Simulation summary

crystal, symmetry, theory, computed SOC-corrected minimum direct gap [eV]
Rb3Na2I3Cl2, I4/mmm, r²SCAN+rVV10, 3.93
ordered Hg0.5Zn0.5Se, Cm, r²SCAN+rVV10, 0.29
K2HfBr6, P21/c, r²SCAN+rVV10, 3.56
intermetallic Sc3Cu3Bi4, I-43d, r2SCAN, 0.32
ZrTe6Cl6, Pbcm, r²SCAN+rVV10, 1.27
K5O2I, Cmcm, r²SCAN+rVV10, 1.12
KHICl, Pm, r²SCAN+rVV10, 4.20
La4Au3O4Cl, Amm2, r2SCAN, 1.84